Simulation summary

With r2SCAN meta-GGA, we obtain for SnRhCrO6 (P42nm) a magnetic moment of 1.00 μB per formula unit.